DFT results

We ran DFT (PBEsol) on PtW2Si5 (#123) and found that its unit-cell volume (8 atoms) is 111.8 Å³ and its volume per atom is 13.98 Å³.

We ran r2SCAN meta-GGA on Cu2BiNaO4 (#129) and found that its unit cell volume (16 atoms) is 221.9 Å³.

We ran r2SCAN meta-GGA on InWCa2O6 (#225) and found that its unit cell volume is 524.9 Å³, its number of formula units Z is 4 and its volume per atom is 13.12 Å³.

We ran PET-OMat-S (machine-learned potential) on TaNb2HfC4 (#25) and found that its cell volume V is 93.01 Å³, its number of formula units Z is 1 and its volume per atom is 11.63 Å³.

When RuTiMn2O6 (#148) is calculated with r2SCAN+U, the unit-cell volume (hexagonal axes, 60 atoms) is 654.6 Å³.

When Ta2Sb2S7 (#44) is calculated with r2SCAN+rVV10, the unit cell volume (Z = 2) is 560.3 Å³.

We ran PET-OMAD-S (machine-learned potential) on BiSbSeTe2 (#5) and found that its unit cell volume (Z = 4) is 603.6 Å³ and its volume per atom is 30.18 Å³.

We ran r2SCAN+D4 on molybdite (MoO3) and found that its unit cell volume (Z = 4) is 201.1 Å³ and its volume per atom is 12.57 Å³.

When AuS2I (#20) is calculated with rev-vdW-DF2, the conventional cell volume (Z = 4) is 459.8 Å³.

When ZrV2H4 (I41/a) is calculated with DFT (PBE), the volume of the conventional unit cell (Z = 4) is 234.8 Å³.

When Ag3RhLa4 (#25) is calculated with HSEsol, the conventional cell volume (Z = 1) is 214.6 Å³.

We ran MS1 on pyrite-type SiO2 (Pa-3) and found that its cell volume V (12 atoms) is 88.49 Å³ and its volume per atom is 7.374 Å³.

We ran r2SCAN+rVV10 on AgNa7Si8O8N8 (#1) and found that its unit cell volume is 367.0 Å³, its number of formula units Z is 1 and its volume per atom is 11.47 Å³.

When CdI2-type PdTe2 is calculated with PET-MAD-S 1.6 (machine-learned potential), the unit-cell volume (3 atoms) is 75.93 Å³.

When Ni4AuRuSi6 (#25) is calculated with WC, the volume of the unit cell is 150.1 Å³ and the number of formula units Z is 1.

When Cd2KRbF6 (#225) is calculated with r2SCAN meta-GGA, the unit-cell volume (40 atoms) is 687.9 Å³ and the volume per atom is 17.20 Å³.

When ZrTe2 (#186) is calculated with r2SCAN+rVV10, the cell volume (6 atoms) is 189.7 Å³.

When ZnCuS2 (#160) is calculated with r2SCAN meta-GGA, the cell volume V (hexagonal axes, Z = 6) is 440.4 Å³.

We ran Stillinger-Weber (force field) on Zn3CdS4 (#121) and found that its volume of the conventional unit cell (16 atoms) is 336.0 Å³.

When AlGaY2C (#123) is calculated with HSE06 hybrid DFT, the volume of the unit cell is 95.96 Å³, the number of formula units Z is 1 and the volume per atom is 19.19 Å³.

When FeMoV2 (#225) is calculated with HSE06 hybrid DFT, the conventional cell volume (16 atoms) is 203.5 Å³ and the volume per atom is 12.72 Å³.

We ran r2SCAN meta-GGA on IrAl3 (P2/c) and found that its unit cell volume is 115.5 Å³ and its number of atoms in the cell is 8.

We ran rev-vdW-DF2 on ScGeBi3Se7 (#156) and found that its volume of the conventional unit cell is 323.2 Å³, its number of formula units Z is 1 and its volume per atom is 26.93 Å³.

When InY2N (#63) is calculated with r2SCAN meta-GGA, the unit cell volume (Z = 4) is 327.4 Å³.

When In4Ag5Ni (#12) is calculated with HSE06 hybrid DFT, the volume of the conventional unit cell (Z = 2) is 417.3 Å³.

We ran r2SCAN meta-GGA on NiCoMg (#38) and found that its volume of the unit cell is 312.5 Å³ and its number of formula units Z is 8.

We ran r2SCAN+rVV10 on SnCs2O2 (#2) and found that its unit cell volume is 546.4 Å³ and its number of atoms in the cell is 20.

When Fe4SrSb12 (#204) is calculated with r2SCAN meta-GGA, the unit-cell volume is 784.7 Å³ and the number of formula units Z is 2.

When MgZrPd2 (Cmmm) is calculated with MACE-MPA-0 (machine-learned potential), the conventional cell volume (16 atoms) is 284.8 Å³ and the volume per atom is 17.80 Å³.

When WNbC (#156) is calculated with r2SCAN meta-GGA, the cell volume V (3 atoms) is 39.63 Å³ and the volume per atom is 13.21 Å³.

We ran r2SCAN meta-GGA on PtRh2V (#123) and found that its unit cell volume is 55.24 Å³, its number of formula units Z is 1 and its volume per atom is 13.81 Å³.

When Ba2Sc2P2O (I4/mmm) is calculated with BLYP, the conventional cell volume is 388.3 Å³ and the number of formula units Z is 2.